First-principles data

Within VASP (PBEsol with hybrid band edges), SnSe, doped with 10^19.05 cm⁻³ K, grown at 350 °C with anion share 1 (remark: in holes, at the solubility limit) is found to have a log10 of the doping limit per cm³ of 18.72.